With hybrid DFT (HSE06), we obtain for Cd4Hg2Se2Te3S (C2) a cell volume V (Z = 2) of 756.3 Å³. With BEEF-vdW, we obtain for Ga3AlBAs5 (R3m) a cell volume V (hexagonal axes) of 662.1 Å³, a number of atoms in the cell of 30 and a volume per atom of 22.07 Å³. Calculations on TaZrCN (R3m, rhombohedral) with SevenNet-l3i5 (machine-learned potential) yield a cell volume V (hexagonal axes) of 142.1 Å³ and a number of formula units Z of 3. Calculations on GSO (Gd2SiO5) with DFT (r2SCAN) yield a cell volume V (Z = 4) of 414.4 Å³. With DFT (r2SCAN), we obtain for SrCu2Si2 (I4/mmm) a cell volume V of 172.5 Å³ and a number of atoms in the cell of 10. With r2SCAN+SOC, we obtain for thorium arsenide (ThAs2) (P4/nmm, tetragonal) a cell volume V (6 atoms) of 145.4 Å³. With DFT-PBE, we obtain for Ti2O2(BO3) (C2/c, monoclinic) a cell volume V (32 atoms) of 316.8 Å³ and a volume per atom of 9.900 Å³. Calculations on Heusler Ru2MnGa (Fm-3m, cubic) with vdW-DF3-opt2 yield a cell volume V of 210.6 Å³ and a number of formula units Z of 4. Calculations on Ga2Al3N2As3 (Cm) with DFT-PBE yield a cell volume V of 351.0 Å³ and a number of formula units Z of 2. With DFT (r2SCAN), we obtain for the Cu-In compound Cu3In (Pm-3m, cubic) a cell volume V (Z = 1) of 55.44 Å³. With r2SCAN+rVV10, we obtain for magnesium mercury oxide (Mg2HgO3) (P-3m1, trigonal) a cell volume V of 70.92 Å³ and a number of formula units Z of 1. Calculations on niobium telluride (Nb2Te3) (P21/m, monoclinic) with DFT (r2SCAN) yield a cell volume V of 252.5 Å³, a number of formula units Z of 2 and a volume per atom of 25.25 Å³.